First-principles data

- monoclinic CuAuCs₄As₂ in No. 12, at 4 GPa: r²SCAN lowest optical phonon at the zone centre (negative if imaginary) 45.03 cm⁻¹